Calculated properties

RuSr₂H₆ (Fm3̄m), (110) face, 8.0 Å thick film
functional: r²SCAN
surface electron affinity: 1.89 eV

Y11Nb3O24 (P1), (12-1) surface, ending in O over O, O and 5 O, from the bulk band edges
functional: HSE
surface electron affinity: 2.27 eV